r2SCAN gives Na3AgO2 (Ibam, no. 72) an electron Frohlich coupling of 1.69, an electron polaron binding of 88 meV, an electron polaron mass of 0.94 m_e, a hole Frohlich coupling of 2.07, a hole polaron binding of 109 meV and a hole polaron mass of 1.4 m_e.
r2SCAN gives ZrGa2 (Cmmm, no. 65) a field gradient Vzz (Zr) of 2.65 ×10²¹ V/m², a field gradient's asymmetry (Zr) of 0.26, a quadrupole coupling size (Zr) of 11.3 MHz and a highest NQR line (Zr) of 3.33 MHz.
r2SCAN predicts that the (20-1) surface of Ba2Sb2Te5 (P21/c) has a surface energy of 0.3 J/m².
r2SCAN gives Ir2MnGa (P4/mmm) a states at the Fermi level of 0.43 per eV per atom.
r2SCAN gives ZrTi2Sb (Cmcm, no. 63) a shear modulus of 41.9 GPa, a Young's modulus of 112 GPa, a Poisson ratio of 0.34, a density of 6.41 g/cm³, a hydrostatic bulk modulus of 117 GPa and a universal anisotropy index of 6.8.
r2SCAN with HSE06 band edges gives N incorporated on the O sublattice (NO) in BaMoO3(SeO3) (P2_1/c, no. 14) (4e site (0.06, 0.02, 0.23)) (remark: further charges may be stable) an emission width at 300 K (electron capture at charge 0) of 0.65 eV.
r2SCAN shifted to the HSE06 gap gives chalcopyrite CuFeS2 a theoretical onset above band gap of 0.13 eV, an onset of direct absorption at 10 per μm of 1.94 eV, a direct absorption at 589 nm of 43 per μm and an efficiency of an ideal solar cell 0.5 μm thick by direct absorption of 25.8 %.
r2SCAN gives AuTi5N4 (R-3m, no. 166) an electrons per atom (filled shells, Au 5d) of 9.6, a band centre from the Fermi level (filled shells, Au 5d) of -4.83 eV, an electrons per atom (filled shells, Ti 3d) of 2.6, a band centre from the Fermi level (filled shells, Ti 3d) of -3.49 eV, an electrons per atom (filled shells, N 2p) of 4.2 and a band centre from the Fermi level (filled shells, N 2p) of -5.64 eV.
r2SCAN+U predicts that NaCr2W2OF11 (C2, no. 5) has a formation energy of -2.7 eV per atom.
r2SCAN gives TlAlF4 (C2/c, no. 15) a highest phonon frequency of 770 cm-1, a highest longitudinal phonon frequency at gamma of 766 cm-1, a mean phonon frequency of 292 cm-1, a Debye temperature of the mean phonon frequency of 561 K, a widest phonon gap of 0 cm-1 and a zero point energy of 54.4 meV/atom.
r2SCAN gives Sn7GeO16 (Immm, no. 71) an electron density of states mass of 0.22 m_e, an effective density of conduction states at 300 K of 2.6e+18 per cm³, a distance to the next conduction band of 3.69 eV, a hole mass of 1.6 m_e, a hole density of states mass of 1.6 m_e and an effective density of valence states at 300 K of 4.9e+19 per cm³.
HISS predicts that Ti2NiCd5 (I4/mmm) has a density of states within about 0.2 eV of the Fermi level of 0.547 states/eV per atom.
r2SCAN + SOC gives NiRhS4 (P2_1/c, no. 14) an orbital moments (spins along b, Ni) of 0.055 μB.
r2SCAN predicts that K3Tl3SnO8 (R-3m, no. 166) (temperature: 300 K) has a frequency below which heat is carried (50%) of 45 cm-1 and a frequency below which heat is carried (90%) of 126 cm-1.
r2SCAN gives BaAuInGe2 (I4mm, no. 107) a resistivity times mean free path along worst axis of 26.2 ×10⁻¹⁶ Ω m².
r2SCAN predicts that Co3Ni (P63/mmc) has a density of 9.22 g/cm³, an energy above competing phases of -9 meV/atom, a cohesive energy of 4.73 eV/atom and a states at Fermi level of 0.50 per eV per atom.